Computed values

Compound, Symmetry, Functional, Magnetic moment [μB per formula unit]
MgRh3H, Pm-3m, r2SCAN, 0.00